Calculated properties

formula  space group  case  theory  remark  result
CuThPO  P4/nmm  -  r2SCAN  -  E above hull 0.0 meV/atom; cohesive energy 6.20 eV/atom; total density of states (TDOS) at EF 0.03 per eV per atom; bare electronic specific heat coefficient γ 0.32 mJ/(mol K²); mass density 9.04 g/cm³; ΔEf with SOC -2.181 eV/atom
AgAl with 2/10 of the Al sublattice occupied by Ga  -  -  r2SCAN  -  excess volume relative to the pure elements -1.87 %; heat of formation -0.0109 eV/atom; signed distance to the convex hull of competing phases (negative if stable) 0.0099 eV/atom
AlCo8  I4/mmm  (001) facet, thickness t = 5.2 Å  PBEsol+DMFT  -  electronic specific-heat coefficient γ 325.80 mJ/(mol K²)
SnV12Ge3  Pmmm  -  r2SCAN  -  E above hull 21 meV/atom; cohesive energy 4.74 eV/atom; total density of states (TDOS) at EF 1.23 per eV per atom; bare electronic specific heat coefficient γ 46.2 mJ/(mol K²); mass density 7.17 g/cm³; ΔEf with SOC -0.304 eV/atom
TiP2O6F2  P-3  -  r2SCAN+rVV10  -  constant-volume heat capacity at 50 K 28 J/(mol K); constant-volume heat capacity at 100 K 73 J/(mol K); constant-volume heat capacity at 200 K 138 J/(mol K); constant-volume heat capacity at 298 K 177 J/(mol K); constant-volume heat capacity at 600 K 235 J/(mol K); constant-volume heat capacity at 1000 K 258 J/(mol K)
a-S-As (24 at.% As, balance S)  -  -  r2SCAN+rVV10  a learned potential made the glass  phonon entropy at 300 K 4.02 k_B per atom; phonon zero-point energy 39.9 meV/atom
Zn4TaTi  Pmmm  -  r2SCAN  -  E above hull 104 meV/atom; cohesive energy 3.21 eV/atom; total density of states (TDOS) at EF 0.48 per eV per atom; bare electronic specific heat coefficient γ 6.72 mJ/(mol K²); mass density 9.06 g/cm³; ΔEf with SOC -0.122 eV/atom
amorphous Al67Hf17La16 oxynitride with 42% N  -  -  r2SCAN+rVV10  a learned potential made the glass  phonon entropy at 300 K 1.98 k_B per atom; phonon zero-point energy 81.1 meV/atom